Computed values

| Formula | Symmetry | Method | Result |
|---|---|---|---|
| tetragonal Bi₂CdO₂Se₂ | P4₂/nmc | r²SCAN | conduction-band effective mass 0.28 m₀ |
| orthorhombic BiGaO₂(CO₃) | Pbcm | r2SCAN+rVV10 | magnetic moment 0.00 Bohr magnetons per atom |
| rhombohedral Sc₂InTe | R3m | HSE06 | formation enthalpy -0.73 eV per atom |
| trigonal AgPaV₂O₈ | P3̄m1 | r²SCAN | in-plane electron effective mass m*ab 1.6 m₀; electron effective mass along c 30 m₀ |